Simulation summary

Compound	Symmetry	Functional	Elastic stiffness coefficient c44 [GPa]	Voigt-Reuss-Hill Poisson ratio ν_VRH	Isotropic aggregate VP [km/s]	Speed of sound (shear waves, polycrystal) [km/s]	θD from elastic constants [K]
HfWNbC3	P3m1	PET-OMAD-S (machine-learned potential)	201.2	0.265	6.385	3.610	535.8